[PBEsol+DMFT at 600 K with a fixed double counting] CoH (space group Fm-3m), double counting: fixed, kelvin: 600: magnetic-ion share of the DMFT DOS at the gap edge where that share is smaller (0 if gapless or if a wide band sets the gap) = 0.0 %, mean persistent Co moment (DMFT) = 0.7 μB
[PBEsol+DMFT at 600 K with a fixed double counting] ordered K0.5Na0.5Mn2P2 (space group P4/mmm, tetragonal), double counting: fixed, kelvin: 600: magnetic-ion share of the DMFT DOS at the gap edge where that share is smaller (0 if gapless or if a wide band sets the gap) = 0.0 %
[PBEsol+DMFT at 600 K with a fixed double counting] Ni6InSn (space group P-6m2, hexagonal), double counting: fixed, kelvin: 600: magnetic-ion share of the DMFT DOS at the gap edge where that share is smaller (0 if gapless or if a wide band sets the gap) = 0.0 %
[PBEsol+DMFT at 600 K with a fixed double counting] ScVNi2H6 (space group Amm2): magnetic-ion share of the DMFT DOS at the gap edge where that share is smaller (0 if gapless or if a wide band sets the gap) = 0.0 %
[PBEsol+DMFT at 600 K] ordered CrBr0.5Cl2.5 (space group Cm, monoclinic), double counting: following, kelvin: 600: magnetic-ion share of the DMFT DOS at the gap edge where that share is smaller (0 if gapless or if a wide band sets the gap) = 68 %, mean persistent Cr moment (DMFT) = 3.1 μB
[PBEsol+DMFT at 600 K] NdCrOS (space group P4/nmm, tetragonal), double counting: following, kelvin: 600 (remark: 4f levels left out): magnetic-ion share of the DMFT DOS at the gap edge where that share is smaller (0 if gapless or if a wide band sets the gap) = 44 %
[PBEsol+DMFT at 600 K with a fixed double counting] MnFe (space group P4/mmm, tetragonal), double counting: fixed, kelvin: 600: magnetic-ion share of the DMFT DOS at the gap edge where that share is smaller (0 if gapless or if a wide band sets the gap) = 0.0 %
[PBEsol+DMFT at 600 K with a fixed double counting] Ti2O3 (space group Immm), double counting: fixed, kelvin: 600: magnetic-ion share of the DMFT DOS at the gap edge where that share is smaller (0 if gapless or if a wide band sets the gap) = 0.0 %